- EuCmZrVO6 [Cm, monoclinic]: r2SCAN+U net moment 2 μB per formula unit, magnetisation 0.18 T, spin polarisation at Fermi level 100 %
- CmIBr2 [C2/m, monoclinic]: r2SCAN+rVV10 net moment 0.00 μB per formula unit
- PbCm2Si2S8 [Cc, monoclinic]: r²SCAN net moment 14 μB per formula unit, magnetisation 0.53 T
- CmIn [P4/mmm, tetragonal]: r²SCAN net moment 0.00 μB per formula unit
- BaCuCmO2(BO3) [P4bm]: r2SCAN+U net moment 0.00 μB per formula unit
- CsCdCmSe3 [Cmcm]: r2SCAN+rVV10 net moment 0.00 μB per formula unit